Rb2ZnF6 [Fm-3m]
functional: r2SCAN shifted to the HSE06 gap
direct absorption at 589 nm: 0.00 per μm
efficiency of an ideal solar cell 0.5 μm thick by direct absorption: 14.2 %